crystal, space group, method, volume [Å³ per atom]
europium scandium arsenide EuScAs, I4/mmm, DFT-r2SCAN, 25